[DFT (PBEsol)] silver aluminum telluride (AgAlTe2) (space group P-4m2, No. 115): enthalpy of formation = -0.27 eV/atom
[r2SCAN with spin–orbit coupling] Sr3TeS2 (space group P-3m1, No. 164), n-type conduction: maximum PF/τ at 300 K = 10 ×10¹⁰ W/(m K² s), maximum PF/τ at 600 K = 29 ×10¹⁰ W/(m K² s), maximum PF/τ at 900 K = 50 ×10¹⁰ W/(m K² s)
[r2SCAN with HSE06 band edges] strontium aluminum sulfide (SrAl2S4) (space group Fddd, No. 70), native S interstitial, at the chemical potential limit most favorable to the defect: ΔHf (EF = E_VBM + Eg/2) = 1.01 eV
[r2SCAN meta-GGA] barium nickel carbide (BaNiC2) (space group Amm2, No. 38): average self-force constant of Ba = 88 N/m, average self-force constant of Ni = 159 N/m, average self-force constant of C = 371 N/m
[r2SCAN meta-GGA] α-quartz GeO2, defect pair of an Al atom occupying a Ge lattice site and an Y atom occupying a Ge lattice site (remark: Al_Ge–Y_Ge can rearrange into a lower defect; the host may rearrange around Al_Ge–Y_Ge(+2)): metastable charge-state transition level (2+/1+) referenced to the VBM = -0.44 eV
[HSE06 hybrid DFT] non-crystalline Y2O3, Al atom occupying an Y site, avg. over sites (remark: this method missed its lab check; a learned potential made the glass; only 2 of 6 sites gave a value): vertical charge transition level above the VBM, charge +1 to 0 = 2.52 eV, vertical charge transition level below the CBM, charge +1 to 0 = 2.79 eV
[r2SCAN+rVV10] (103) anti-Ruddlesden-Popper Sr4P2O surface (space group I4/mmm, No. 139): E_surf = 0.87 J/m²
[r2SCAN meta-GGA] yttrium hafnium germanide (YHfGe4) (space group Amm2, No. 38) (remark: metallic, and in good metals electrons carry most of the heat): K/G = 1.46, longitudinal sound velocity vL = 4.86 km/s, transverse acoustic velocity = 2.91 km/s, vm = 3.22 km/s, Debye temperature TD = 356 K, minimum lattice thermal conductivity = 0.82 W/(m·K)